Computed values

The (10-11) surface of Ti2Ta in P6/mmm (6.8 Å film) was studied in DFT (r2SCAN) (remark: doubtful: the cells may differ in a second way, such as a distortion that only some of them made, so their differences needn't come from the stated change), where its minimum nearest-neighbour distance equals 2.622 Å.